Simulation summary

Hf₂B₃ in Cmcm by LDA → incompressibility 242 GPa
MgBe2Si2 in P-3m1 by r²SCAN+rVV10 → incompressibility 75 GPa